Calculated properties

compound  symmetry  system  functional  remark  result
Ba2Fe2N3  Cmce  -  r2SCAN  -  mean Bader charge (Ba) 1.36 e; mean Bader charge (Fe) 0.86 e; mean Bader charge (N) -1.48 e
GeO  Pca21  Ni on Ge's site  r2SCAN+rVV10 with HSE06 band edges  -  transition level above valence band (0/-1) 1.21 eV; transition level below conduction band (0/-1) 1.50 eV; transition level above valence band (-1/-2) 1.38 eV; transition level below conduction band (-1/-2) 1.33 eV
monoclinic ZrPt2S6  C2/m, #12  -  vdW-DF-C09  doubtful: it includes the strain energy of another functional's geometry  formation energy -0.96 eV/atom
monoclinic Sr2CuGe2  C2/m, #12  -  r2SCAN  -  interband ε2 (3 eV) 10; interband ε2 (5 eV) 6.1
Sr2PtAl  R3m  +2% uniaxial strain along [11-20]  HISS  doubtful  energy relative to the unstrained cell 1.608 meV/atom
half-Heusler ZrNiGe  F-43m  +3% biaxial strain in the (001) plane, other dimensions held  PBEsol  without LO-TO splitting  highest zone-center phonon frequency 232 cm-1
monoclinic ZnSb2  P2_1/c, #14  temperature: 300  Boltzmann equation in r2SCAN  -  mean lattice thermal conductivity at 300 K by the Boltzmann equation in r2SCAN 6.65 W/(m K); lattice thermal conductivity in its worst direction at 300 K by the Boltzmann equation in r2SCAN 5.59 W/(m K); ratio of the best direction's lattice thermal conductivity to the worst's at 300 K by the Boltzmann equation in r2SCAN 1.53; mean width of the phonons, as a share of their frequency, at 300 K by the Boltzmann equation in r2SCAN 0.93 %; share of the lattice thermal conductivity that is tunnelling between modes at 300 K by the Boltzmann equation in r2SCAN 1.65 %
triclinic Sr8Zn4Ta3SbO20F4  P-1, #2  -  HSE06  -  calculated band gap 4.88 eV
HgC3NH4Cl2  P-1  -  r2SCAN+rVV10  -  mean phonon frequency (N) 708 cm-1; mean phonon frequency (H) 1629 cm-1; mean phonon frequency (Hg) 67 cm-1; mean phonon frequency (C) 834 cm-1; mean phonon frequency (Cl) 157 cm-1
cubic ordered MgTe0.125S0.875  F-43m, #216  -  r2SCAN  -  shear modulus 20 GPa; Young's modulus 53 GPa
CuGa2AsTe2  I-4m2  -  Boltzmann equation in r2SCAN  -  ratio of the best direction's lattice thermal conductivity to the worst's at 300 K by the Boltzmann equation in r2SCAN 1.68; lattice thermal conductivity in its worst direction at 300 K by the Boltzmann equation in r2SCAN 9.12 W/(m K); mean width of the phonons, as a share of their frequency, in r2SCAN at 300 K 0.7 %; mean lattice thermal conductivity at 300 K by the Boltzmann equation in r2SCAN 13.26 W/(m K)
C36 HfZn2  P63/mmc  (10-11) surface, ending in Zn over HfZn2  r2SCAN  -  work function 4.32 eV
monoclinic MgTi2O2(PO4)2  P2_1/c, #14  Li(Mg)  r2SCAN with HSE06 band edges  further charges may be stable  zero phonon line (electron capture at charge 0) 3.84 eV; relaxation energy (electron capture at charge 0) 1.44 eV; mean phonon energy (electron capture at charge 0) 74 meV; lower bound on the Huang Rhys factor (electron capture at charge 0) 19.3; classical barrier to nonradiative capture (electron capture at charge 0) 1.00 eV; emission peak if radiative (electron capture at charge 0) 2.40 eV
rhombohedral ZrTa(PO4)3  R3c, #161  -  HSE06  -  calculated least direct gap 5.51 eV; calculated band gap with spin-orbit coupling 5.42 eV; calculated least direct gap with spin-orbit coupling 5.42 eV
tetragonal TbCoSi3  I4mm, #107  hole carriers  r2SCAN with spin–orbit coupling  The undoped crystal's own electrons and holes change the coefficient by 10 μV/K or more up to 10²¹ per cm³ at 300 K, up to 10²¹ at 600 K and up to 10²¹ at 900 K, and the second set's often at heavier doping and lower temperature too. Those values, of which some even have their sign reversed, hang on the overlap, and on giving electrons and holes the same relaxation time  highest power factor over relaxation time (300 K) 0.14 ×10¹⁰ W/(m K² s); highest power factor over relaxation time (600 K) 0.12 ×10¹⁰ W/(m K² s); highest power factor over relaxation time (900 K) 0.019 ×10¹⁰ W/(m K² s)
orthorhombic Cs3Cd(NO3)I4  Pnma, #62  -  r2SCAN+rVV10  -  hole mass (along a) 1.9 m_e; hole mass (along b) 3.8 m_e; hole mass (along c) 6.2 m_e